Computed values

crystal & symmetry & theory & result & measured \\
\hline
cinnabar (HgS) & - & HSE06 & calculated smallest direct band-gap energy E$_g$,dir 2.26 eV & band gap 2.0 eV (hexagonal, 300 K) \\
NaCu$_2$CrCl$_6$ & R$\bar{3}$, rhombohedral & PBE & density ρ 3.04 g/cm³; energy relative to the most stable decomposition products 26 meV atom⁻¹; cohesive energy 3.08 eV/atom & - \\